Task: estimate the r2SCAN result for Au2 Cu1 Sb3 Sn3 (R3m).
Answer: theoretical band gap 0.0 eV

Q: What does PBEsol, for the best-conducting or the mean polarisation give for Al1 Ca1 Li1 (Pnma) (wavelength: 350, thickness: 10) (remark: above a zero of ε1 at 0.45 eV that is too damped to count)?
A: The ħω_p of the lowest plasmon (most conductive polarisation or polarisation average) is 10.82 eV.

Task: estimate the HSE (25% exact exchange in Si, 33% in Ge) defect energies in mass action result for 700 °C-grown Ge with 10^20.63/cm³ Ga doping.
Answer: log10 of the hole concentration in cm⁻³ 20.63 and decimal logarithm of the solubility in atoms per cubic centimetre 20.56

Q: What does r2SCAN give for Be2 H7 Li1 Mg1 (C2)?
A: The density is 1.00 g/cm³, the energy relative to the most stable decomposition products is 8 meV/atom and the crystal binding energy relative to isolated atoms is 2.69 eV atom⁻¹.

Task: estimate the r²SCAN+rVV10 result for Br6 Cs2 Th1 (Fm-3m).
Answer: formation energy -2.1 eV atom⁻¹

Task: estimate the r²SCAN+U result for Mn3 O6 Y2 (P-1).
Answer: maximum magnetic moment on an individual atom 4.17 μ_B, saturation magnetization 0.00 T and energy by which FM order is favored over the best competing order -51 meV per magnetic atom

Q: What does HSE06 give for C1 I2 Sc2 (R-3m)?
A: The theoretical minimum direct energy gap is 1.93 eV.

Task: estimate the PBEsol result for ordered K1.75Na0.25S (P-43m).
Answer: cell volume per atom 32 Å³/atom